{"formula": "LaCuSb2", "sg": "P4/nmm, #129", "xc": "r2SCAN+rVV10", "pressure dependence ∂νi/∂P of the highest-frequency vibration [cm-1/GPa]": 4.4, "Grueneisen coefficient of the highest-lying vibrational mode": 1.84, "lowest mode Grüneisen parameter γi, excluding modes below 50 cm-1": 1.1, "bulk modulus B [GPa]": 72}
{"formula": "TbYbS3", "sg": "Cmcm, #63", "xc": "r2SCAN shifted to the HSE06 gap", "remark": "4f levels left out", "calculated optical absorption onset relative to Eg [eV]": 0.09, "direct-transition absorption onset at α = 10 × 10⁴ cm⁻¹ [eV]": 1.83, "linear absorption coefficient (direct transitions, 589 nm) [per μm]": 58, "ideal solar cell efficiency η (thickness L = 0.5 μm, direct absorption) [%]": 26.9}